First-principles data

Al₄Pt₂Ti [R3̄m] by r2SCAN -> unit cell volume (hexagonal axes, 21 atoms) 330.6 Å³, volume per atom 15.74 Å³
Ge₃Si₃Sn₂ [Cm] by r2SCAN -> unit cell volume 391.4 Å³, number of formula units Z 2
BaBF5 [Pmn21] by PET-MAD-S 1.6 (machine-learned potential) -> unit cell volume (14 atoms) 189.7 Å³
LiSrTl₄ [Cmcm] by r2SCAN -> unit cell volume (Z = 4) 658.3 Å³
O₄SnZr [I4₁/amd] by WC -> unit cell volume (Z = 4) 318.6 Å³
cubic BaPbO3 [Pm-3m] by PBEsol+U -> unit cell volume (Z = 1) 78.52 Å³
AlGaP₂ [P3m1] by PBEsol -> unit cell volume 81.15 Å³, number of formula units Z 1
OSb₂Te₂ [C2/m] by SevenNet-l3i5+D3(BJ) (machine-learned potential) -> unit cell volume 529.0 Å³, number of formula units Z 4, volume per atom 26.45 Å³
Cu₂GeS₂SeTeZn [Cm] by r2SCAN -> unit cell volume (Z = 2) 341.2 Å³, volume per atom 21.32 Å³
silicon [Pm3̄m] by PBEsol -> unit cell volume (1 atom) 15.93 Å³
Al₃TaTi₂ [Cmmm] by HSE06 -> unit cell volume (12 atoms) 193.6 Å³
PbMg2SeTe2 [Imm2] by r2SCAN -> unit cell volume 424.3 Å³, number of formula units Z 2
Ca₂HgSn [Fm3̄m] by r2SCAN -> unit cell volume (Z = 4) 446.1 Å³
Au₂ClIRb₄ [P2/m] by r2SCAN+rVV10 -> unit cell volume 329.4 Å³, number of formula units Z 1, volume per atom 41.18 Å³
Li₃MgN₃Zr [R3m] by r2SCAN -> unit cell volume (hexagonal axes) 242.9 Å³, number of formula units Z 3, volume per atom 10.12 Å³
Cl₁₂Rb₄RhS [P4/mmm] by r2SCAN+rVV10 -> unit cell volume (Z = 1) 468.5 Å³
SSe₂Sn₅Te₂ [Imm2] by revPBE -> unit cell volume 609.1 Å³, number of formula units Z 2, volume per atom 30.46 Å³
CuGeTi₂ [P4/mmm] by PBEsol -> unit cell volume (Z = 1) 57.37 Å³
IrO₄Re [Cmmm] by PBEsol -> unit cell volume (Z = 2) 128.5 Å³
CaIr₄Si₂ [P4₂/mnm] by PET-OMat-S (machine-learned potential) -> unit cell volume 224.1 Å³, number of atoms in the cell 14, volume per atom 16.01 Å³
Ag2ZnSiO4 [Pc] by HSE06 -> unit cell volume (Z = 2) 211.0 Å³
CeCo₂Si₂ [I4/mmm] by r2SCAN -> unit cell volume 152.6 Å³, number of formula units Z 2
Ba₂PdSn₆ [P3̄m1] by r2SCAN+SOC -> unit cell volume 263.2 Å³, number of formula units Z 1
alpha-NbO2 [I41/a] by r2SCAN -> unit cell volume (96 atoms) 1127 Å³